DFT results

formula  space group  functional  remark  result
C16H20B2N2  P-1  r2SCAN+D4  -  unit cell volume (40 atoms) 354.8 Å³
InB₄PSb₄  No. 82  BEEF-vdW  -  unit cell volume (20 atoms) 391.4 Å³; volume per atom 19.57 Å³
MoGeSi  I4mm  PET-OMAD-S (machine-learned potential)  -  unit cell volume (6 atoms) 84.20 Å³
ordered W₀.₅Mo₀.₅O₃  No. 38  rVV10  -  unit cell volume 205.6 Å³; number of atoms in the cell 16
Au₂InSi₃  No. 115  MS2  -  unit cell volume 116.1 Å³; number of atoms in the cell 6
SrCd₂SnSi  No. 107  PBEsol  -  unit cell volume (10 atoms) 246.4 Å³
Cs₃AgF₅  No. 127  r2SCAN  -  unit cell volume (Z = 2) 420.3 Å³
SrNiRhSb₂  No. 129  r2SCAN  -  unit cell volume 215.7 Å³; number of formula units Z 2
IGZO  No. 160  MACE-MPA-0 (machine-learned potential)  -  unit cell volume (hexagonal axes) 256.4 Å³; number of formula units Z 3; volume per atom 12.21 Å³
Na₂CuNbS₄  No. 121  PBEsol  -  unit cell volume (Z = 2) 375.3 Å³; volume per atom 23.45 Å³
ScSi₂TaO₈  No. 119  PBEsol  -  unit cell volume 248.2 Å³; number of atoms in the cell 24
Ni₃Ga  No. 225  r2SCAN  -  unit cell volume 177.1 Å³; number of formula units Z 4
Ni₃Ge  No. 194  HSE06  -  unit cell volume (8 atoms) 87.95 Å³; volume per atom 10.99 Å³
Ru₂Cu  No. 140  PBEsol  -  unit cell volume (12 atoms) 156.0 Å³
Y7Co2S2  Imm2  r2SCAN  -  unit cell volume 525.8 Å³; number of atoms in the cell 22
Cd₃Pb₃S₅Se  No. 156  MACE-MPA-0 (machine-learned potential)  -  unit cell volume (Z = 1) 374.2 Å³; volume per atom 31.18 Å³
LaY2Cu2  P4/mbm  r2SCAN  -  unit cell volume 244.0 Å³; number of formula units Z 2
Sc2In2Te3  R-3m  PBE+D3(BJ)  -  unit cell volume (hexagonal axes, 21 atoms) 619.6 Å³
Ca₂Au₃Ag  No. 69  PBEsol  -  unit cell volume (Z = 8) 1054 Å³
Sc₁₇Ir₆ReO₃₆  No. 1  r2SCAN  -  unit cell volume (60 atoms) 702.6 Å³
Sr2GaOsO6  C2  r2SCAN+rVV10  -  unit cell volume (40 atoms) 476.4 Å³; volume per atom 11.91 Å³
Pt₂CdAl  No. 123  MACE-MPA-0 (machine-learned potential)  -  unit cell volume (Z = 1) 64.23 Å³
FeCo3PdNi3  P-4m2  PBEsol  -  unit cell volume 88.53 Å³; number of atoms in the cell 8
PbFe2TiO6  R3  PBE  -  unit cell volume (hexagonal axes, Z = 3) 351.4 Å³
VFe₃GeTe₂  No. 194  r2SCAN+rVV10  -  unit cell volume (14 atoms) 244.9 Å³
Sr₇Mn₄InSb₄O₂₄  No. 1  HSE06  -  unit cell volume 499.2 Å³; number of formula units Z 1
La₂NiAu₃  No. 25  r2SCAN  -  unit cell volume 140.0 Å³; number of atoms in the cell 6
AlGaP2  P-4m2  revPBE  -  unit cell volume (4 atoms) 85.64 Å³
BaBe(PO4)F  P21/c  r2SCAN  -  unit cell volume 431.7 Å³; number of formula units Z 4
CSi3  P2/m  GFN1-xTB (tight binding)  doubtful: it relaxed to a cell whose proportions differ from the given one's by over 8%  unit cell volume 119.9 Å³; number of atoms in the cell 8
Ru₃Ge₂  No. 4  r2SCAN  -  unit cell volume 565.6 Å³; number of formula units Z 8
Sr₂ScWS₃O₃  No. 8  PET-OMAD-S (machine-learned potential)  -  unit cell volume (Z = 2) 349.2 Å³; volume per atom 17.46 Å³